r2SCAN meta-GGA predicts that tetragonal FeIrAl2 (space group I4/mmm) has a bulk modulus B_0 of 199 GPa.
PET-MAD-S 1.6 (machine-learned potential) gives orthorhombic Fr3RbBrCl3 (space group Amm2) a bulk modulus B_0 of 11 GPa.
r2SCAN meta-GGA predicts that tetragonal ScMg2Pd3 (space group P4/mmm) has a bulk modulus B_0 of 106 GPa.
r2SCAN meta-GGA gives PdRhO2 delafossite a bulk modulus B_0 of 198 GPa.
DFT (PBEsol) predicts that CdCoOS (space group P4/nmm) has a bulk modulus B_0 of 93 GPa.
DFT (PBEsol) predicts that TiCoIrAl (space group P4222) has a bulk modulus B_0 of 211 GPa.
DFT (PBEsol) gives tetragonal ScSF (space group P4/nmm) a bulk modulus B_0 of 129 GPa.
r²SCAN+U+rVV10 gives orthorhombic FeCrO2F2 (space group Pmm2) a bulk modulus B_0 of 81 GPa.
PET-MAD-S 1.6+D3(BJ) (machine-learned potential) gives monoclinic Pb4AsI5 (space group C2/m) a bulk modulus B_0 of 20 GPa.
DFT (PBEsol) predicts that cubic CsLiSO4 (space group F-43m) has a bulk modulus B_0 of 41 GPa.
r2SCAN meta-GGA predicts that orthorhombic Y3Ni3Ga8 (space group Immm) has a bulk modulus B_0 of 101 GPa.
PET-OMat-S (machine-learned potential) predicts that tetragonal Pt3PdNi4 (space group P4mm) has a bulk modulus B_0 of 205 GPa.